hybrid DFT (HSE06) run on Y₃Sc₃RhSi₂ in P6̄2m, hexagonal finished: DOS within ~0.2 eV of E_F = 0.789 states/eV per atom
optPBE-vdW run on Ta₅WFe₄ in P4/mmm, tetragonal, at 3 GPa finished: DOS within ~0.2 eV of E_F = 0.795 states/eV per atom, spin polarization around the Fermi energy = 51.52 %, max. atomic spin moment m_s = 1.126 Bohr magnetons
hybrid DFT (HSE06) run on BaMn2PAs in I4mm, (100) surface, 3.8 Å film finished: DOS within ~0.2 eV of E_F = 0.337 states/eV per atom, spin polarization around the Fermi energy = 72.09 %, max. atomic spin moment m_s = 3.842 Bohr magnetons
DFT (r2SCAN) run on FeRh₄AgGa₂ in P4/mmm, tetragonal finished: DOS within ~0.2 eV of E_F = 0.407 states/eV per atom, spin polarization around the Fermi energy = -28.55 %, max. atomic spin moment m_s = 3.378 Bohr magnetons
SOGGA run on RhCo₃Pt₂ in P3̄m1, trigonal finished: DOS within ~0.2 eV of E_F = 1.198 states/eV per atom, spin polarization around the Fermi energy = -53.97 %, max. atomic spin moment m_s = 1.918 Bohr magnetons
hybrid DFT (HSE06) run on TaNbIr in Fmmm, orthorhombic finished: DOS within ~0.2 eV of E_F = 0.655 states/eV per atom
AM05 run on CaYAu₂Ga₄ in Amm2, orthorhombic finished: DOS within ~0.2 eV of E_F = 0.247 states/eV per atom
HSE03+SOC run on BaLa in P-3m1 finished: DOS within ~0.2 eV of E_F = 1.412 states/eV per atom, VRH shear modulus G = 7.12 GPa, modulus of elasticity (Hill average) = 18.40 GPa, elastic stiffness constant C11 = 27.15 GPa, elastic stiffness constant C12 = 12.71 GPa, elastic stiffness constant C13 = 5.23 GPa
r2SCAN+rVV10 run on HfFeIrZn in F4̄3m, cubic, on the lattice of TiFeIrZn finished: DOS within ~0.2 eV of E_F = 0.950 states/eV per atom, average v_F = 2.083 10⁵ m/s, spin polarization around the Fermi energy = -84.28 %, max. atomic spin moment m_s = 1.371 Bohr magnetons
r2SCAN+rVV10 run on NbCr6Mo in P4/mmm, +3.38% shear strain between [100] and [001] finished: DOS within ~0.2 eV of E_F = 0.505 states/eV per atom
DFT (r2SCAN) run on LaPtAl₂ in P2₁/m, monoclinic, on the lattice of LaPtSn2 finished: DOS within ~0.2 eV of E_F = 0.763 states/eV per atom
rMS-RPBEl run on ordered LiAlSe₀.₅Te₁.₅ in P3m1, trigonal finished: DOS within ~0.2 eV of E_F = 0.947 states/eV per atom
DFT-PBEsol run on VMoNi₈ in Pmmm, orthorhombic finished: DOS within ~0.2 eV of E_F = 1.456 states/eV per atom
HISS+SOC run on La₂GaAl₂Ge in P6̄m2, hexagonal, +0.5% biaxial strain in the (0001) plane finished: DOS within ~0.2 eV of E_F = 0.351 states/eV per atom, E(ε) − E(0) = 0.769 meV/atom, ⟨σ_∥⟩ (tension positive) = 0.981 GPa
DFT (r2SCAN) run on Ti₂Ag in I4/mmm, tetragonal, +2% uniaxial strain along [100] finished: DOS within ~0.2 eV of E_F = 0.507 states/eV per atom, average v_F = 4.020 10⁵ m/s, E(ε) − E(0) = 2.262 meV/atom, uniaxial stress (+ tensile, − compressive) = 2.401 GPa
r2SCAN+SOC run on Hf₂GaC in R3m, rhombohedral, at 8 GPa (remark: doubtful: the average over energy may be far from the value at the Fermi level itself, and can even change the other way) finished: DOS within ~0.2 eV of E_F = 0.246 states/eV per atom